We ran r2SCAN on rhombohedral Ti$_{3}$InH (R-3m) (remark: the magnetic order is undecided) and found that its magnetic moment per atom is 0.09 μ_B/atom.